Computed values

formula, space group, functional, remark, result
Zn3SSe2, No. 156, AM05, -, unit cell volume (6 atoms) 128.9 Å³
LiPrO2, No. 14, DFT-r2SCAN, -, unit cell volume 203.4 Å³; number of atoms in the cell 16
Ir13Al12Si16, No. 221, DFT-r2SCAN, -, unit cell volume (Z = 1) 616.2 Å³
Zr3Ir2PdAl3, P-62m, DFT-PBEsol, -, unit cell volume 153.8 Å³; number of atoms in the cell 9
Mn2ZnAs2, No. 164, DFT-PBE, -, unit cell volume (Z = 1) 90.50 Å³; volume per atom 18.10 Å³
1T-HfTe2, -, rVV10, -, unit cell volume 94.68 Å³; number of formula units Z 1
double perovskite Ba2MgTeO6, -, DFT (LDA), -, unit cell volume 516.1 Å³; number of atoms in the cell 40
Ca9Pd, No. 148, DFT-r2SCAN, -, "unit cell volume (hexagonal axes, 30 atoms) 1196 Å³"
ordered W0.5Mo0.5Pt, No. 139, LAK, -, unit cell volume 125.6 Å³; number of atoms in the cell 8; volume per atom 15.70 Å³
C40 TaSi2, P6422, SevenNet-l3i5 (machine-learned potential), -, unit cell volume (9 atoms) 132.2 Å³
Sr2NiTeO6, No. 87, DFT-r2SCAN, not the ground state, unit cell volume (Z = 2) 247.4 Å³
Ga2AlP3, No. 119, DFT (LDA), -, unit cell volume (12 atoms) 241.0 Å³; volume per atom 20.08 Å³
antiperovskite Ti3AlN, -, BLYP, -, unit cell volume (Z = 1) 72.56 Å³
C18H15CrNO3, No. 2, r2SCAN+rVV10, -, unit cell volume 749.4 Å³; number of atoms in the cell 76
Ba2Al, No. 139, DFT-r2SCAN, -, unit cell volume 273.9 Å³; number of atoms in the cell 6
ZnGaBi, No. 216, SevenNet-0 (machine-learned potential), -, unit cell volume 306.3 Å³; number of atoms in the cell 12